With r2SCAN+U, we obtain for NaLiUCl₆ (space group P3̄1c) a magnetic polarization J of 0.098 T.

Calculations on MnCuZn₄ (space group P4/mmm) with r2SCAN meta-GGA yield a magnetic polarization J of 0.54 T and an electron spin polarisation at ε_F of -30 %.

Calculations on LaSc₂Co (space group P4/mmm) with r2SCAN meta-GGA yield a magnetic polarization J of 0.034 T and an electron spin polarisation at ε_F of 17 %.

Calculations on FrPuSbO₆ (space group C2/m) with r2SCAN meta-GGA yield a magnetic polarization J of 0.15 T.

With r2SCAN meta-GGA, we obtain for Li₂UV₂Se₆ (space group C2/m) a magnetic polarization J of 0.29 T and an electron spin polarisation at ε_F of 100 %.

With r2SCAN meta-GGA, we obtain for Y4Au2O (space group P21/m) a magnetic polarization J of 0.016 T.

Calculations on C₁₀H₁₂F₆FeN₄O₆S₂ (space group P1̄) with r2SCAN+rVV10 yield a magnetic polarization J of 0.10 T.

With r2SCAN meta-GGA, we obtain for Ba₈AgGa₂ (space group C2/m) a magnetic polarization J of 0.006 T.

Calculations on TlNiInF₆ (space group P312) with r2SCAN+U yield a magnetic polarization J of 0.15 T.

With r2SCAN meta-GGA, we obtain for YFe₄As₂ (space group P4₂/mnm) a magnetic polarization J of 1.16 T and an electron spin polarisation at ε_F of -62 %.

With r2SCAN meta-GGA, we obtain for FeNiRh₄In₂ (space group P4/mmm) a magnetic polarization J of 0.63 T.

Calculations on CrRhPt₁₄ (space group P4/mmm) with r2SCAN meta-GGA yield a magnetic polarization J of 0.022 T and an electron spin polarisation at ε_F of -23 %.